First-principles data

According to r2SCAN+rVV10 with HSE06 band edges, 1L-GeS supported on TiS2 (remark: this method failed a lab check: a barrier's change between two contacts, against spectra) has a barrier height ΦBn of 2.151 eV and a barrier height ΦBp of 0.249 eV.
According to r2SCAN with hybrid band edges, the 4H-SiC–amorphous Tb0.6Si0.4O1.7 interface (remark: a learned potential made the glass; this method failed a lab check: barrier for electrons; 4f levels left out) has an electron barrier height of 1.021 eV.
At the r2SCAN with HSE06 band edges level, CoSi on 6H-SiC(0001) (remark: this method failed its lab check) shows a barrier height ΦBn of 0.98 eV and a barrier height ΦBp of 1.93 eV. Measurements on CoSi on SiC (α) find a Schottky barrier for electrons of 1.05 eV (n-type, polycrystalline silicide contact).
According to r2SCAN+rVV10 with HSE06 band edges, 1L-MoS2 supported on CoSi2(111) (remark: this method failed a lab check: a barrier's change between two contacts, against spectra) has a barrier height ΦBn of 0.987 eV and a barrier height ΦBp of 1.09 eV.
According to r²SCAN, F as an interstitial at the interface of PtSi(001) on Si(001) (0.84×10¹⁴ per cm²) (remark: another sort of site lies lower; the Fermi level reaches a band edge; an idealized interface; this method failed its lab check) has an n-type Schottky barrier ΦBn of 0.72 eV and a p-type SBH of 0.06 eV.
According to r2SCAN+rVV10 with HSE06 band edges, a Ru(0001)/GdGaO3(110) stack (remark: this method failed a lab check: a barrier's change between two metals on one substrate; 4f levels left out) has a barrier height ΦBn of 2.84 eV and a barrier height ΦBp of 2.98 eV.
At the r2SCAN with HSE06 band edges level, a VB/GaN(10-10) Schottky junction (remark: this method failed its lab check) shows a barrier height ΦBn of 1.03 eV and a barrier height ΦBp of 2.13 eV.
At the r2SCAN+rVV10 with HSE06 band edges level, a HfSiS(001)/InSe(0001) [P-6m2] stack (remark: this method failed a lab check: a barrier's change between two metals on one substrate) shows a barrier height ΦBn of 0.10 eV and a barrier height ΦBp of 1.01 eV.
According to r2SCAN+rVV10 with HSE06 band edges, an Au(110)/KPrTe2(10-14) stack (remark: this method failed a lab check: a barrier's change between two metals on one substrate; 4f levels left out) has a barrier height ΦBn of 0.534 eV and a barrier height ΦBp of 1.07 eV.
At the r2SCAN+rVV10 with HSE06 band edges level, P-3m1 PtSe2(0001) on P-3m1 SnS2(0001) (remark: this method failed a lab check: a barrier's change between two metals on one substrate) shows a barrier height ΦBn of 0.25 eV and a barrier height ΦBp of 2.03 eV.
According to r2SCAN+rVV10 with HSE06 band edges, a TiSi2(001) [Fddd]/BaGeO3(001) stack, fit 2 (remark: this method failed a lab check: a barrier's change between two metals on one substrate) has a barrier height ΦBn of 0.215 eV and a barrier height ΦBp of 5.29 eV.
According to r2SCAN+rVV10 with HSE06 band edges, Cr(110)/Ti-terminated orthorhombic perovskite-type CaTiO3(010) has a barrier height ΦBn of 0.25 eV.
At the r2SCAN+rVV10 with HSE06 band edges level, Pmmn Cu3Sn(001) on Pnma Sr2Sn(001) (remark: this method failed a lab check: a barrier's change between two metals on one substrate) shows a barrier height ΦBn of 0.557 eV and a barrier height ΦBp of -0.0290 eV.
At the r2SCAN+rVV10 with HSE06 band edges level, a NbRu(101)/AgInSe2(110) stack (remark: this method failed a lab check: a barrier's change between two metals on one substrate) shows a barrier height ΦBn of -0.29 eV and a barrier height ΦBp of 1.17 eV.
At the r2SCAN with HSE06 band edges level, a Cu/ZnSe(001) Schottky junction (remark: this method failed a lab check: a barrier's change between two contacts on one III–V crystal; this method failed a lab check: a barrier's change between two nitrides or other such compounds on Si or Ge) shows a barrier height ΦBn of 0.941 eV and a barrier height ΦBp of 1.35 eV. Measurements on Cu on ZnSe find a Schottky barrier for electrons of 1.1 eV (300 K, vacuum cleaved, photoresponse).
At the r2SCAN+rVV10 with HSE06 band edges level, a tetragonal YSi2(001)/CuAlSe2(110) stack (remark: this method failed a lab check: a barrier's change between two metals on one substrate) shows a barrier height ΦBn of 1.38 eV and a barrier height ΦBp of 0.926 eV.
At the r2SCAN+rVV10 with HSE06 band edges level, P4/mmm CoPt(101) on Pnma SnSe(100) (remark: this method failed a lab check: a barrier's change between two metals on one substrate) shows a barrier height ΦBn of 0.142 eV and a barrier height ΦBp of 0.841 eV.
At the r2SCAN+rVV10 with HSE06 band edges level, a Pd2Si(0001)/ZrSe2(0001) stack (remark: this method failed a lab check: a barrier's change between two metals on one substrate) shows a barrier height ΦBn of 0.15 eV and a barrier height ΦBp of 0.69 eV.
According to r2SCAN+rVV10 with HSE06 band edges, a V2AlC(0001)/tetragonal ZrO2(001) stack (remark: this method failed a lab check: a barrier's change between two metals on one substrate) has a barrier height ΦBn of 0.839 eV and a barrier height ΦBp of 4.85 eV.
At the r2SCAN with hybrid band edges level, amorphous Y0.7Hf0.3O1.2N0.3 on GaN (remark: a learned potential made the glass; this method failed a lab check: barrier for electrons) shows an electron barrier height of 1.278 eV.
At the r2SCAN+rVV10 with HSE06 band edges level, P-6m2 WN(0001) on R-3c CaCO3(0001) (remark: this method failed a lab check: a barrier's change between two metals on one substrate) shows a barrier height ΦBn of 3.18 eV and a barrier height ΦBp of 3.95 eV.
According to r2SCAN with hybrid band edges, the InAs–amorphous Si0.1Hf0.9O2 interface (remark: a learned potential made the glass; this method failed its lab check) has an electron barrier height of 3.641 eV and a hole barrier height of 2.602 eV.
At the r2SCAN+rVV10 with HSE06 band edges level, P21212 Pd7Se4(110) on I4/m Ba2CaWO6(101) (remark: this method failed a lab check: a barrier's change between two metals on one substrate) shows a barrier height ΦBn of 2.11 eV and a barrier height ΦBp of 2.13 eV.
At the r2SCAN+rVV10 with HSE06 band edges level, CuAu(101)/rhombohedral perovskite-type LaAlO3(11−20) shows a barrier height ΦBn of 1.84 eV.
According to r2SCAN+rVV10 with HSE06 band edges, TiAl(101) on Al-ended LiAlO2(101) (γ-LiAlO2 structure) has a barrier height ΦBn of 2.62 eV.
According to r2SCAN+rVV10 with HSE06 band edges, Fm-3m Pd(100) on Pnma LaScO3(100) (remark: this method failed a lab check: a barrier's change between two metals on one substrate) has a barrier height ΦBn of 2.86 eV and a barrier height ΦBp of 2.98 eV.
According to r2SCAN+rVV10 with HSE06 band edges, Nb(110)/lithium niobate-type LiTaO3(10−10) has a barrier height ΦBn of 0.829 eV.
At the r2SCAN with HSE06 band edges level, a TiCu2Al/InP(110) Schottky junction (remark: this method failed its lab check) shows a barrier height ΦBn of 0.13 eV and a barrier height ΦBp of 1.21 eV.
At the r2SCAN+rVV10 with HSE06 band edges level, Cmcm Hf3AlN(001) on Pmc21 ScAlN2(100) [wurtzite (11-20)] (remark: this method failed a lab check: a barrier's change between two metals on one substrate) shows a barrier height ΦBn of 1.43 eV and a barrier height ΦBp of 2.78 eV.
At the r2SCAN with HSE06 band edges level, a Ru2Si/Si(001) Schottky junction, with Be segregated at the interface (remark: this method failed its lab check) shows a barrier height ΦBn of 0.70 eV and a barrier height ΦBp of 0.42 eV.
At the r2SCAN with HSE06 band edges level, a VIr3/AlAs(001) Schottky junction (remark: this method failed its lab check) shows a barrier height ΦBn of 0.67 eV and a barrier height ΦBp of 1.32 eV.
According to r2SCAN+rVV10 with HSE06 band edges, a ScAl3(110)/CuRhO2(01-12) stack (remark: this method failed a lab check: a barrier's change between two metals on one substrate) has a barrier height ΦBn of 1.21 eV and a barrier height ΦBp of 1.08 eV.